Calculated properties

We ran r2SCAN with spin-orbit coupling on KBiTi2O6 (I4mm, tetragonal) and found that its r2SCAN spin splitting at the valence band maximum is 0.000 meV, its r2SCAN-calculated Rashba SOC parameter α of the VB edge is 0.01 eV Å, its CBM spin splitting (r2SCAN) is 23 meV, its CBM Rashba splitting parameter calculated with r²SCAN is 0.35 eV Å and its single-axis share of the spin texture at the conduction band minimum in r²SCAN is 50 %.

We ran PBEsol on Na5Sb2H (P4mm, tetragonal) and found that its density ρ is 2.89 g/cm³.

When MgAgBi (F-43m, cubic) is calculated with LDA, the density of states within about 0.2 eV of the Fermi energy is 0.207 states/eV per atom and the Fermi-surface average of vF is 8.518 10⁵ m/s.

When PbHfCSe (P3m1) is calculated with rev-vdW-DF2, the calculated band gap is 0.00 eV.